| Formula | Space group | Method | Result |
|---|---|---|---|
| MoSSe₃V | P3m1, #156 | r²SCAN+rVV10 | atomic volume 19.6 A^3/atom |
| Zn5Al | Amm2 | r2SCAN | spectral width of the hyperbolic regime 0.00 eV; average interband ε₂ between 800 and 2500 nm 45 |
| C₁₀H₁₁N₃O₂S | Cc, #9 | r²SCAN+rVV10 | average electron effective mass 4.40 m0 |
| Na2MnP2O7 | P-1 | HSE06 | calculated direct gap E_g^dir 5.31 eV |